Calculated properties

formula & space group & theory & remark & result \\
\hline
NaCl-type terbium(III) nitride & - & SCAN & - & unit cell volume 118.1 Å³; number of atoms in the cell 8 \\
Hf$_3$ZrC & Pm$\bar{3}$m, No. 221 & DFT (LDA) & - & unit cell volume 90.17 Å³; number of formula units Z 1 \\
PdIn2Se4 & I4/m & r2SCAN+rVV10 & - & unit cell volume (Z = 2) 364.4 Å³ \\
SbTaF$_8$ & Cmmm, No. 65 & PET-MAD-S 1.6+D3(BJ) (machine-learned potential) & - & unit cell volume (20 atoms) 270.1 Å³ \\
C15 ScIr$_2$ & - & DFT-PBEsol & - & unit cell volume (Z = 8) 392.3 Å³; volume per atom 16.35 Å³ \\
La$_2$Pd$_3$Si$_5$ & Ibam, No. 72 & DFT (r2SCAN) & - & unit cell volume 724.0 Å³; number of formula units Z 4 \\
ordered GaSb$_{0.5}$As$_{0.5}$ & P3m1, No. 156 & MACE-MPA-0 (machine-learned potential) & - & unit cell volume 107.4 Å³; number of atoms in the cell 4 \\
Tl$_6$WO$_{12}$ & R$\bar{3}$, No. 148 & DFT-PBEsol & - & unit cell volume (hexagonal axes, 57 atoms) 776.3 Å³ \\
ordered Ga$_{0.2}$Al$_{0.8}$Sb & I$\bar{4}$m2, No. 119 & PBEsol+D3(BJ) & - & unit cell volume 573.2 Å³; number of atoms in the cell 20; volume per atom 28.66 Å³ \\
AlB$_3$N$_4$ & Amm2, No. 38 & rVV10 & - & unit cell volume (32 atoms) 329.4 Å³ \\
InTaO4 & Pbcn & DFT (r2SCAN) & - & unit cell volume (24 atoms) 286.1 Å³ \\
ZrWN & P3m1, No. 156 & SCAN & - & unit cell volume (Z = 1) 41.55 Å³; volume per atom 13.85 Å³ \\
Ta$_2$RuIrO$_8$ & Cmmm, No. 65 & DFT-PBE & - & unit cell volume 276.7 Å³; number of atoms in the cell 24 \\
NaCdIrH$_6$ & F$\bar{4}$3m, No. 216 & HISS+SOC & - & unit cell volume (36 atoms) 333.1 Å³ \\
Ba$_2$MgIr$_2$ & Immm, No. 71 & r2SCAN+rVV10 & - & unit cell volume 256.6 Å³; number of formula units Z 2 \\
Ac$_2$CrAlO$_6$ & P4/mmm, No. 123 & hybrid DFT (HSE06) & not the ground state & unit cell volume (10 atoms) 117.6 Å³ \\
Ca$_2$GaSi$_3$ & R3m, No. 160 & DFT (r2SCAN) & - & unit cell volume (hexagonal axes, 18 atoms) 403.4 Å³ \\
LiCaAs & P63/mmc & DFT (r2SCAN) & - & unit cell volume (6 atoms) 124.0 Å³ \\
MoRuNi & C2/m, No. 12 & DFT-PBEsol & - & unit cell volume (Z = 4) 157.0 Å³; volume per atom 13.09 Å³ \\
CdSnO$_2$ & Pmn2$_1$, No. 31 & DFT-PBEsol & - & unit cell volume (Z = 2) 122.5 Å³ \\
niobium(II) oxide (NbO) & Pm$\bar{3}$m, No. 221 & DFT (r2SCAN) & - & unit cell volume 75.00 Å³; number of atoms in the cell 6 \\
Li$_2$MnCoP$_2$ & P$\bar{4}$m2, No. 115 & DFT-PBE & - & unit cell volume (6 atoms) 80.72 Å³; volume per atom 13.45 Å³ \\
half-Heusler TaPtGa & - & DFT (LDA) & - & unit cell volume (Z = 4) 209.9 Å³ \\
LaNCl3 & P-1 & r2SCAN+rVV10 & - & unit cell volume 289.9 Å³; number of formula units Z 2; volume per atom 28.99 Å³ \\
ScZrRu$_2$ & P4/mmm, No. 123 & DFT (r2SCAN) & - & unit cell volume 67.24 Å³; number of formula units Z 1 \\
Zr$_3$NiGe$_3$ & C2/m, No. 12 & DFT (r2SCAN) & - & unit cell volume 487.5 Å³; number of atoms in the cell 28; volume per atom 17.41 Å³ \\
Hf2NbTe2 & I4/mmm & r2SCAN+D3(BJ) & - & unit cell volume 237.6 Å³; number of atoms in the cell 10; volume per atom 23.76 Å³ \\
V4Co2B & Fd-3m & DFT-PBE & - & unit cell volume 1323 Å³; number of atoms in the cell 112 \\
Mn$_3$Fe$_4$ & I4/mmm, No. 139 & DFT (r2SCAN) & - & unit cell volume 176.8 Å³; number of formula units Z 2 \\
CaLaIr$_4$P$_4$ & P4/mmm, No. 123 & DFT-PBEsol & - & unit cell volume (10 atoms) 164.8 Å³ \\
TmRuGe & Pnma, No. 62 & DFT (r2SCAN) & - & unit cell volume 216.5 Å³; number of atoms in the cell 12; volume per atom 18.04 Å³ \\
delafossite PdCoO2 & R-3m & DFT-PBE & - & unit cell volume (hexagonal axes) 127.6 Å³; number of formula units Z 3; volume per atom 10.63 Å³ \\